First-principles data

Crystal & Symmetry & Method & m*$_{DOS}$ (electrons) [mₑ] & Effective DOS N$_{c}$ (T = 300 K) [cm⁻³] & Energy difference between the first and second conduction bands [eV] & Valence-band hole effective mass [mₑ] & Effective hole mass for density of states calculations [mₑ] & N$_{V}$ (300 K) [cm⁻³] \\
\hline
Tl4Cd3F10 & I4/mmm & r²SCAN & 2.0 & 6.9e+19 & 0.06 & 2.8 & 5.6 & 3.3e+20 \\